DFT results

HSEsol predicts that La₂PdSi₃ in C2, No. 5 has a unit-cell volume of 254.0 Å³, a number of atoms in the cell of 12 and a volume per atom of 21.17 Å³. DFT-r2SCAN predicts that VSiP in P4/nmm has a volume of the unit cell (6 atoms) of 79.26 Å³. DFT-PBEsol gives Fr₂BiF₆ in P3̄m1, No. 164 a volume of the unit cell of 191.9 Å³ and a number of formula units Z of 1. DFT-r2SCAN gives La2NiPt in Amm2 a cell volume V (8 atoms) of 193.3 Å³ and a volume per atom of 24.16 Å³.